First-principles data

compound & space group & functional & remark & result \\
\hline
ordered AlP0.5Sb0.5 & R3m, no. 160 & PBEsol & - & unit cell volume (hexagonal axes, 24 atoms) 588.7 Å³ \\
MnIrBr6 & R-3, no. 148 & r2SCAN+rVV10 & - & unit cell volume (hexagonal axes) 598.8 Å³; number of formula units Z 3 \\
Pd6AuZn2 & P42/mnm, no. 136 & r2SCAN & - & unit cell volume 267.5 Å³; number of atoms in the cell 18 \\
Ta3MoFe8 & R3m, no. 160 & r2SCAN & - & unit cell volume (hexagonal axes) 480.2 Å³; number of atoms in the cell 36 \\
ordered Sr3Al0.5Ga1.5As4 & P1, no. 1 & PBEsol & - & unit cell volume 475.6 Å³; number of atoms in the cell 18 \\
ordered Cd0.375Hg0.375Zn0.25Se & Cmm2, no. 35 & Stillinger-Weber (force field) & - & unit cell volume (32 atoms) 850.1 Å³ \\
Ge2SSe & Pmn21 & r2SCAN+rVV10 & - & unit cell volume 179.2 Å³; number of formula units Z 2 \\
Na2AlGaS4 & C2, no. 5 & PBEsol & - & unit cell volume 337.0 Å³; number of formula units Z 2 \\
YbAu3B2 & P6/mmm & PBEsol & - & unit cell volume (Z = 1) 89.98 Å³ \\
TiAl3Cu12 & Fmm2, no. 42 & EAM (force field) & doubtful: it relaxed to a cell whose proportions differ from the given one's by over 8% & unit cell volume (64 atoms) 853.8 Å³ \\
cubic germanium monoselenide & - & PBEsol & - & unit cell volume 171.2 Å³; number of atoms in the cell 8 \\
Rb2InCrF6 & Fm-3m, no. 225 & PBE+U & - & unit cell volume (Z = 4) 757.6 Å³; volume per atom 18.94 Å³ \\